PBEsol+DMFT predicts that a (100) film of intermetallic Ti<sub>3</sub>PdAl<sub>2</sub> (about 10 Å thick ({110} on the underlying tetragonal axes), with In for the outermost Al) has an electronic specific heat coefficient of 27.126 mJ/(mol K²).